DFT results

PbAl2ZrO6 (space group P4/mmm) by LDA → cell volume V (10 atoms) 98.84 Å³
AgNbSe₃ (space group Cmcm, no. 63) by PET-OMAD-S (machine-learned potential) → unit cell volume (Z = 4) 410.8 Å³
Mg3Hg12FeS16 (space group I-43m) by r2SCAN+rVV10 → volume of the unit cell 1570 Å³, number of formula units Z 2
Al₃Ca₂MgNi₄ (space group P4̄m2, no. 115) by PBEsol → conventional cell volume (Z = 1) 170.0 Å³
TiP4 (space group C2/m) by LDA → cell volume V (Z = 2) 162.1 Å³
ClFeO (space group Pmmn, no. 59) by HSE06+D3 → unit cell volume 97.86 Å³, number of atoms in the cell 6
Ca3MgFe4Sn12 (space group P42/mmc) by r2SCAN → unit cell volume 919.6 Å³, number of formula units Z 2
akimotoite (MgO₃Si) (space group R3̄, no. 148) by LDA → conventional cell volume (hexagonal axes) 259.4 Å³, number of atoms in the cell 30
ilmenite-type CdO₃Sn by PBEsol → unit cell volume (hexagonal axes) 391.9 Å³, number of atoms in the cell 30
Ag₄Zr (space group I4/m, no. 87) by r2SCAN → volume of the unit cell 179.6 Å³, number of atoms in the cell 10
HfPt₃S₃Se₅ (space group Pm, no. 6) by rVV10 → unit cell volume 267.4 Å³, number of atoms in the cell 12
BiMnNa (space group Cmcm, no. 63) by r2SCAN+rVV10 → volume of the conventional unit cell (12 atoms) 301.6 Å³
GaMo (space group R3̄m, no. 166) by r2SCAN-L → unit-cell volume (hexagonal axes) 93.27 Å³, number of formula units Z 3
Ca₃NSb₂Sc (space group Immm, no. 71) by MACE-MPA-0 (machine-learned potential) → cell volume (Z = 2) 343.7 Å³, volume per atom 24.55 Å³
Ga5As3Sb2 (space group Cm) by PET-OMAD-S (machine-learned potential) → cell volume V 498.0 Å³, number of formula units Z 2
Hf2Si3N5 (space group I4/mmm) by PET-OMat-S (machine-learned potential) → unit cell volume 208.5 Å³, number of atoms in the cell 20, volume per atom 10.42 Å³
HfNbO₈VW (space group Pmmm, no. 47) by PBEsol → unit cell volume (12 atoms) 136.5 Å³, volume per atom 11.37 Å³
Fe₄ScZr (space group F4̄3m, no. 216) by r2SCAN → cell volume V 353.5 Å³, number of atoms in the cell 24, volume per atom 14.73 Å³
SSe₃Sn₄ (space group Pm3̄m, no. 221) by r2SCAN → unit cell volume (8 atoms) 210.7 Å³, volume per atom 26.34 Å³
NaCl-type BiSc by r2SCAN → unit cell volume 217.2 Å³, number of atoms in the cell 8
As₇Mg₁₆N₂₄Re (space group Pm, no. 6) by r2SCANh → volume of the unit cell 575.5 Å³, number of formula units Z 1, volume per atom 11.99 Å³
Al₃As₃In₃P₂Sb (space group Pmm2, no. 25) by SCAN+rVV10 → cell volume (12 atoms) 303.1 Å³
Cu₂EuSn₂ (space group C2/m, no. 12) by r2SCAN → conventional cell volume (10 atoms) 215.3 Å³
BiHgOS (space group C2, no. 5) by r2SCAN → unit cell volume (Z = 4) 345.9 Å³